DFT results

When Cu2 Ge1 Hg1 Se2 Te2 (space group Fmm2) is calculated with DFT (PBEsol), the B0 is 59 GPa.
We ran DFT (r2SCAN) on Fe2 In1 Ti3 (space group P4/mmm) and found that its Fe-site Vzz is 0.99 ×10²¹ V/m², its iron electric field gradient (EFG) asymmetry parameter is 0.00, its In-site Vzz is -4.34 ×10²¹ V/m², its indium electric field gradient (EFG) asymmetry parameter is 0.00, its magnitude of the In quadrupole coupling constant is 81.0 MHz and its highest-frequency In NQR line is 13.5 MHz.
When K1 O4 Sr1 V1 (space group Pnma) is calculated with DFT (r2SCAN), the E_above_hull is 0.0 meV atom⁻¹, the cohesive energy Ec is 5.55 eV atom⁻¹ and the mass density is 3.72 g/cm³.
When Mo1 O6 Ti1 V1 (space group P4_2nm) is calculated with r2SCAN+U, the magnitude of the V quadrupole coupling constant is 8.78 MHz, the highest-frequency V NQR line is 1.86 MHz, the Mo-site Vzz is 3.74 ×10²¹ V/m², the molybdenum electric field gradient (EFG) asymmetry parameter is 0.24, the magnitude of the Mo quadrupole coupling constant is 1.99 MHz and the highest-frequency Mo NQR line is 0.590 MHz.
When Ag2 Pt4 S1 Se7 (space group C2) (far pair) is calculated with GFN1-xTB (tight binding), the mean density of states in a window of roughly ±0.4 eV centred on EF is 0.493 states/eV per atom and the binding energy Eb of the defect pair (negative for attraction) is 0.024 eV.
When Au1 La1 Sn1 (space group F-43m) is calculated with DFT (r2SCAN), the maximum polar-mode LO frequency ωLO is 137 1/cm.
When C10H8Cl2Fe (space group C2/c) is calculated with r2SCAN+rVV10, the linear pressure coefficient of Eg is 16.7 meV/GPa, the calculated volumetric deformation potential of the energy gap is -0.23 eV, the calculated aV (lowest direct gap) is -0.27 eV and the bulk modulus is 13.9 GPa.
We ran DFT (r2SCAN) on Au2 In1 La2 (space group P4/mbm) and found that its calculated VBM–CBM gap is 0.00 eV.
We ran DFT (r2SCAN) on Ba1 F7 Sb1 (space group P-1) and found that its average electron effective mass is 0.92 m_0.
We ran DFT (LDA) on Ga2 In1 Te2 (space group Cm) and found that its volume is 25.3 Å^3/atom.
When Np2 O2 Sb1 (space group I4/mmm) is calculated with r2SCAN+rVV10, the E_form is -2.65 eV atom⁻¹.
When Cu1 Nb1 Rh1 (space group I4mm) is calculated with DFT (r2SCAN), the imaginary part of the interband dielectric function at 0.5 eV is 27, the imaginary part of the interband dielectric function at 0.75 eV is 42, the imaginary part of the interband dielectric function at 1 eV is 33, the imaginary part of the interband dielectric function at 1.25 eV is 17, the imaginary part of the interband dielectric function at 1.5 eV is 18 and the imaginary part of the interband dielectric function at 2 eV is 21.